Computed values

crystal & symmetry & method & result \\
\hline
EuRh$_{8}$CoSi$_{2}$ & #141 & PBE+U & unit cell volume 730.6 Å³; number of atoms in the cell 48 \\
CuRuMoNi & #216 & PBEsol & unit cell volume (Z = 4) 205.3 Å³; volume per atom 12.83 Å³ \\
PbLa2S4 & I-42d & r2SCAN & conventional cell volume 685.2 Å³; number of atoms in the cell 28 \\
Sc$_{2}$TiN$_{3}$ & #71 & PET-OMAD-S (machine-learned potential) & cell volume (12 atoms) 124.8 Å³ \\
Pd$_{2}$HfO$_{6}$ & #31 & r2SCAN & unit cell volume (72 atoms) 803.5 Å³ \\
Zn2Al7 & P-31m & r2SCAN & volume of the conventional unit cell 141.4 Å³; number of formula units Z 1 \\
FeAsO$_{3}$ & #62 & r2SCAN+U & conventional cell volume (Z = 4) 218.4 Å³ \\
Ag$_{3}$Au$_{5}$Al$_{6}$ & #38 & r2SCAN & unit cell volume 460.3 Å³; number of formula units Z 2 \\
defect chalcopyrite CdGa2Te4 & I-4 & PBE & conventional cell volume 468.4 Å³; number of atoms in the cell 14 \\
L10 CoPt & #123 & PBEsol & conventional cell volume (2 atoms) 25.98 Å³ \\
Sr$_{2}$TiNbO$_{6}$ & #123 & PBEsol & unit cell volume 124.4 Å³; number of formula units Z 1 \\
YVS4 & P-1 & LDA & unit cell volume (Z = 2) 266.6 Å³ \\
Zr$_{2}$TiGa & #123 & SevenNet-l3i5 (machine-learned potential) & cell volume (Z = 1) 77.87 Å³; volume per atom 19.47 Å³ \\
YAl$_{7}$N$_{8}$ & #65 & PBEsol & unit cell volume 292.2 Å³; number of formula units Z 2 \\
Cd$_{2}$Rh$_{2}$Ge & #12 & PBEsol & unit-cell volume (Z = 2) 171.8 Å³ \\
rhombohedral Sb & R-3m & PBEsol & unit cell volume (hexagonal axes, 6 atoms) 177.9 Å³ \\
rock salt InAs & - & TM & cell volume V (8 atoms) 179.1 Å³; volume per atom 22.38 Å³ \\
InAl$_{3}$B$_{2}$N$_{6}$ & #8 & rev-vdW-DF2 & volume of the conventional unit cell (24 atoms) 282.3 Å³ \\
Sn$_{3}$SeS$_{5}$ & #146 & r2SCAN+D3(BJ) & cell volume (hexagonal axes) 637.0 Å³; number of formula units Z 3 \\
GdHg$_{2}$In$_{5}$ & #139 & r2SCAN & cell volume V (16 atoms) 402.4 Å³ \\
NbV$_{4}$Pd$_{5}$ & #123 & PET-OMat-S (machine-learned potential) & volume of the conventional unit cell (Z = 1) 146.5 Å³; volume per atom 14.65 Å³ \\
InAlAsSb & #31 & LDA & unit cell volume (8 atoms) 220.9 Å³ \\
Mn$_{2}$FeCo & #216 & r2SCAN & unit cell volume (Z = 4) 201.9 Å³ \\
Cu$_{37}$Ga$_{9}$Si$_{6}$ & #160 & r2SCAN & cell volume V (hexagonal axes) 1897 Å³; number of formula units Z 3; volume per atom 12.16 Å³ \\